Simulation summary

Er2AsCl2 [P-3m1, no. 164] by r²SCAN+D4 → cell volume (5 atoms) 125.2 Å³
GaNbZrC [P3m1, no. 156] by DFT (PBEsol) → cell volume 243.7 Å³, number of formula units Z 4
Cd2ZnS2Se [P3m1, no. 156] by DFT (LDA) → cell volume 140.3 Å³, number of atoms in the cell 6, volume per atom 23.39 Å³
K4CsCl5 [Pmmn, no. 59] by r²SCAN+rVV10 → cell volume (20 atoms) 649.2 Å³
Ga11Fe4Mn9 [Cmmm, no. 65] by DFT (r2SCAN) → cell volume 670.6 Å³, number of atoms in the cell 48
Ca3CoNb2O9 [P1] by PBE+U → cell volume (15 atoms) 189.9 Å³
AlGaAs2 [Pmn2_1, no. 31] by PET-OMAD-S (machine-learned potential) → cell volume 182.6 Å³, number of formula units Z 2
Al4Fe5Si [P4/mmm, no. 123] by optB88-vdW → cell volume 115.1 Å³, number of atoms in the cell 10, volume per atom 11.51 Å³
BiTlS2 [R-3m, no. 166] by r²SCAN+rVV10 → cell volume (hexagonal axes) 321.0 Å³, number of atoms in the cell 12
V6Ga2C [P4/mmm] by BEEF-vdW → cell volume 116.4 Å³, number of formula units Z 1
Cu3AgLu4O12 [Pm, no. 6] by DFT (PBEsol) → cell volume 234.4 Å³, number of formula units Z 1, volume per atom 11.72 Å³
SrBaGe4O6 [Amm2, no. 38] by DFT (r2SCAN) → cell volume 416.5 Å³, number of formula units Z 2
AlSb [F-43m] by PET-OMat-S (machine-learned potential) → cell volume 241.8 Å³, number of formula units Z 4, volume per atom 30.23 Å³
CeNbO4 [C2/c] by DFT (r2SCAN) → cell volume 326.9 Å³, number of formula units Z 4
Zn3Cd2O5 [R3m, no. 160] by HSEsol → cell volume (hexagonal axes) 393.7 Å³, number of atoms in the cell 30
Na6LiAuS4 [C2/m] by DFT (PBEsol) → cell volume (24 atoms) 546.0 Å³
ZnNi3Ti2 [P-3m1, no. 164] by DFT (r2SCAN) → cell volume 152.3 Å³, number of atoms in the cell 12, volume per atom 12.69 Å³
IrMn3 [Pm-3m, no. 221] by DFT (PBEsol) → cell volume (Z = 1) 45.50 Å³, volume per atom 11.38 Å³
CuCoSr2 [R3m, no. 160] by MACE-MPA-0 (machine-learned potential) → cell volume (hexagonal axes) 364.7 Å³, number of formula units Z 3, volume per atom 30.39 Å³
ScNi4Ge [Cccm] by DFT (r2SCAN) → cell volume (Z = 4) 311.0 Å³
rock-salt PbSe [Fm-3m] by PET-OMat-S (machine-learned potential) → cell volume 240.3 Å³, number of formula units Z 4
IrMoWTa [F-43m, no. 216] by MACE-MPA-0 (machine-learned potential) → cell volume (Z = 4) 256.6 Å³
Al2O3 [R-3, no. 148] by vdW-DF → cell volume (hexagonal axes, Z = 6) 282.1 Å³, volume per atom 9.405 Å³
Hg4SSe2Te [P3m1, no. 156] by DFT (PBEsol) → cell volume 471.3 Å³, number of formula units Z 2
Co3NiAgO8 [C2/m, no. 12] by r²SCAN+U → cell volume 298.2 Å³, number of formula units Z 2
CePrH2Cl4 [P-6m2] by r²SCAN+rVV10 → cell volume (8 atoms) 175.1 Å³, volume per atom 21.89 Å³
skutterudite Os4CeAs12 by DFT (r2SCAN) → cell volume (Z = 2) 626.6 Å³, volume per atom 18.43 Å³
Hf2SnB3 [P-3m1] by DFT (r2SCAN) → cell volume 157.1 Å³, number of atoms in the cell 12
RuCs2Br6 [Fm-3m, no. 225] by DFT (r2SCAN) → cell volume 1243 Å³, number of atoms in the cell 36
GaScN2 [P4/mmm, no. 123] by PET-OMAD-S (machine-learned potential) → cell volume 41.75 Å³, number of formula units Z 1
Cd6Hg2S7Se [P3m1, no. 156] by DFT (r2SCAN) → cell volume (16 atoms) 417.0 Å³
NiRuSb4 [P2/m] by DFT (r2SCAN) → cell volume (Z = 1) 128.6 Å³